DFT results

Hg4Se3Te (space group Amm2)
functional: Stillinger-Weber (force field)
elastic Debye temperature: 156.7 K

ZnIr2RhMg2Y3 (space group #38)
functional: r²SCAN
interband ε2 (0.5 eV): 42
interband ε2 (0.75 eV): 40
interband ε2 (1 eV): 37
interband ε2 (1.25 eV): 40
interband ε2 (1.5 eV): 32
interband ε2 (2 eV): 19

SrCa2Ag (space group Cmcm), (100) surface, ending in SrCa2Ag over SrCa2Ag
functional: r²SCAN
outer atoms move out from slab middle (Sr): -0.03 Å
outer atoms move out from slab middle (Ca): 0.01 Å
outer atoms move out from slab middle (Ag): -0.28 Å

BiInBa2P (space group #11)
functional: r2SCAN+rVV10
resistivity times mean free path along worst axis: 419 ×10⁻¹⁶ Ω m²

Ca4BiPO (space group I4mm), at 300 K
functional: r²SCAN
median free path (heat carriers): 42 nm
median speed (heat carriers): 2.6 km/s
median lifetime (heat carriers): 16 ps

chalcopyrite SnCdP2 (space group #122), P on the Cd site
functional: DD-RSH-CAM
transition level above valence band (+3/+2): 0.15 eV
transition level below conduction band (+3/+2): 1.07 eV
transition level above valence band (+2/+1): 0.33 eV
transition level below conduction band (+2/+1): 0.90 eV
transition level above valence band (+1/0): 1.17 eV
transition level below conduction band (+1/0): 0.06 eV

AgTi2Zr (space group #123)
functional: r²SCAN
elastic constant (C11): 159 GPa
elastic constant (C12): 24.1 GPa
elastic constant (C13): 81.9 GPa
elastic constant (C33): 124 GPa
elastic constant (C44): 71.5 GPa
elastic constant (C66): 30.1 GPa

hexagonal La2O3, N replacing O
functional: PBE0
remark: the host may rearrange around N_O(+2); N_O(+3) may not be converged
metastable transition level above valence band (+3/+2): 1.98 eV

trigonal La2O2Se (01-11) covered by cubic LaPd3 (100)
functional: r2SCAN+rVV10 with HSE06 band edges
remark: this method failed a lab check: a barrier's change between two metals on one substrate
electron barrier: 1.69 eV
hole barrier: 1.57 eV

SnNi2Li (space group #225)
functional: r²SCAN
absorption of a small sphere in water (400 to 700 nm): 25 μm²/μm³
absorption of a small sphere in water (700 to 1350 nm): 7.8 μm²/μm³

Au6MgY2 (space group #139)
functional: r²SCAN
net moment: 0.00 μB/atom

Cu4CdCaO6 (space group #25)
functional: PBEsol
remark: without LO-TO splitting
top optical phonon: 611 cm-1

RhNiO2 (space group #47)
functional: r2SCAN+U
states at the Fermi level: 0.44 per eV per atom

Mg2Sc6O (space group Fm-3m), -3.6% biaxial strain in the (001) plane
functional: r²SCAN
volume: 20.1 Å³/atom

SnTi3O8 (space group #3), free holes
functional: HSE06+SOC
highest power factor over relaxation time (300 K): 16 ×10¹⁰ W/(m K² s)
highest power factor over relaxation time (600 K): 26 ×10¹⁰ W/(m K² s)
highest power factor over relaxation time (900 K): 30 ×10¹⁰ W/(m K² s)

Sn2Ca3Sr (space group #26)
functional: r²SCAN
elastic constant (C44): 19.3 GPa
elastic constant (C55): 27.7 GPa
elastic constant (C66): 21.4 GPa

MoNbHf4C6 (space group #12)
functional: r²SCAN
density of states within about 0.4 eV of the Fermi level: 0.249 states/eV per atom
highest zone-centre vibration of the computed cell: 701.0 cm⁻¹

Rh3F4 (space group #147)
functional: r²SCAN
remark: the magnetic order is undecided
largest atomic moment: 1.93 μB
magnetisation: 0.08 T
size of the spin polarisation at Fermi level: 9 %
lead of parallel spins over the best other order: 0.0 meV per magnetic atom

Ti5HfC3 (space group #12)
functional: r²SCAN
field gradient Vzz (Hf): 40.5 ×10²¹ V/m²
field gradient's asymmetry (Hf): 0.80
quadrupole coupling size (Hf): 3297 MHz
highest NQR line (Hf): 658 MHz

NbO2 (space group C2/m), (001) surface, ending in NbO3 over Nb
functional: r²SCAN
outer atoms move out from slab middle (Nb): -0.15 Å

LuY3La2O9 (space group #156), -0.8% biaxial strain in the (10-10) plane
functional: r²SCAN
energy relative to the unstrained cell: 0.667 meV/atom
mean in-plane stress, positive in tension: -0.798 GPa

alpha-quartz SiO2, C replacing O complexed with K at an interstitial site
functional: HSE06
remark: C_O–K_i(+3) may not be converged; the host may rearrange around C_O–K_i(+3)
net spin moment (charge +3): 0 μB

Li2MoP2O8 (space group #9)
functional: r2SCAN+U
effective density of valence states at 300 K: 2.2e+20 per cm³
distance to the next valence band of its spin: 0.00 eV
distance to the valence top of the other spin: 1.43 eV

In2Au4Ba (space group #139)
functional: r²SCAN
states at the Fermi level: 0.31 per eV per atom